| formula | functional | mean static permittivity | mean polar phonon [meV] | mean phonon [meV] | lab value |
|---|---|---|---|---|---|
| rhombohedral B4C | r²SCAN | 8.7 | 123 | 93 | static permittivity = 10 (rhombohedral) |